First-principles data

1. orthorhombic Pd4Sb (Cmmm): DFT (r2SCAN) calculated energy gap including spin-orbit interaction 0.00 eV